* Sr4Cu2O7 [P21/c], interstitial Sr, in equilibrium with the phases into which the crystal would decompose: r²SCAN with HSE06 band edges (remark: further charges may be stable) formation energy at the VBM for charge state +2 2.57 eV
* orthorhombic Cu4 Si4 Y2 Zr1 [Immm, #71]: r2SCAN electric field gradient Vzz at Cu -2.48 ×10²¹ V/m², asymmetry parameter of the electric field gradient at Cu 0.15, modulus of the copper nuclear quadrupole coupling e²Qq/h 13.2 MHz, highest Cu NQR frequency 6.61 MHz
* orthorhombic Ga1 Si2 Y2 (100) surface [Immm, #71], 4.0 Å thick: r2SCAN average nearest-neighbour interatomic distance 2.672 angstrom, z_max − z_min of the slab's atomic positions 2.819 angstrom, min. internuclear distance 2.467 angstrom
* orthorhombic Ge1 Pt1 Zr1 [Pnma, #62], dilute Mo dopant: r2SCAN (remark: it replaces Pt; with a chemical potential of -1.44 eV for the replaced atom) solution energy relative to the elemental solute 0.63 eV
* ZnSnSb2 [I-42d], +0.75% biaxial strain in the (110) plane: r2SCAN minimum optical phonon frequency ω_min at the Γ point (imaginary modes negative) 50.25 cm^-1
* hexagonal As3 Mg1 Ni6 P1 [P-6m2, #187]: r2SCAN imaginary part of the interband dielectric function at 3 eV 12, imaginary part of the interband dielectric function at 5 eV 8.2
* Ca2Al2SiO7 [P21], (001) surface, ending in O over CaSiO, from the bulk band edges: r2SCAN surface ionization energy 7.98 eV
* rhombohedral Cd1 Li1 Rh1 Sn1 (01-12) surface [R-3m, #166]: RPBE H adsorption energy (RPBE) -0.18 eV
* monoclinic Ca1 Ce1 Li2 Te4 [P2/m, #10]: r²SCAN+rVV10 shifted to the HSE06 gap long-wavelength index of refraction 2.87, ion-clamped dielectric constant 8.26, refractive index at 589 nm 3.88, birefringence in the long-wavelength limit 0.187, 589 nm birefringence 0.328, photon energy at which the direct absorption coefficient reaches 1 μm⁻¹ 1.58 eV
* orthorhombic Ir1 Ni14 Sn1 [Amm2, #38]: r2SCAN formation energy per atom 0.04 eV atom⁻¹
* rhombohedral Mg1 O6 Ta1 Ti2 [R3, #146]: PBEsol DOS within ~0.2 eV of EF 0.443 states/eV per atom
* orthorhombic Ca2 O4 Pd1 [Pbam, #55], N_{O} defect, 4g site at (0.21, 0.05, 0): r²SCAN with HSE06 band edges emission linewidth at room temperature for hole capture by the -1 charge state 0.42 eV